Computed values

formula	symmetry	functional	remark	result
SrNiZn$_2$	R-3m	r2SCAN meta-GGA	-	E$_{hull}$ 26 meV/atom; E$_{coh}$ per atom 2.57 eV per atom; DOS at the Fermi level 0.51 per eV per atom; unrenormalized Sommerfeld coefficient γ$_0$ 4.80 mJ/(mol K²); mass per unit volume 5.55 g/cm^3
Ni$_2$PtCu	I4/mmm	r2SCAN meta-GGA	-	E$_{hull}$ 44 meV/atom; E$_{coh}$ per atom 4.79 eV per atom; DOS at the Fermi level 0.79 per eV per atom; unrenormalized Sommerfeld coefficient γ$_0$ 7.44 mJ/(mol K²); mass per unit volume 12.95 g/cm^3; formation energy E$_f$ calculated with spin–orbit coupling (SOC) -0.066 eV per atom
SrTiPt$_2$Zn	I-4m2	r2SCAN meta-GGA	-	E$_{hull}$ 69 meV/atom; E$_{coh}$ per atom 4.66 eV per atom; DOS at the Fermi level 0.88 per eV per atom; unrenormalized Sommerfeld coefficient γ$_0$ 10.40 mJ/(mol K²); mass per unit volume 9.76 g/cm^3; formation energy E$_f$ calculated with spin–orbit coupling (SOC) -0.787 eV per atom
Co$_{0.67}$B$_{0.12}$Fe$_{0.11}$Y$_{0.1}$ glass	-	r2SCAN meta-GGA	a learned potential made the glass	S$_{vib}$(300 K) 3.46 k_B per atom; zero point energy E$_{ZP}$ 41.2 meV/atom